At the r2SCAN+rVV10 level, CdUBr6 (space group C2/m) shows a c-axis hole mass m_h,c of 4.5 m_0, a hole effective mass along the b axis of 25 m_0 and an a-axis hole effective mass of 43 m_0.